Calculated properties

Task: estimate the r2SCAN result for LaSnN [P4/nmm].
Answer: (ρλ)_c 120.5 10⁻¹⁶ Ω m²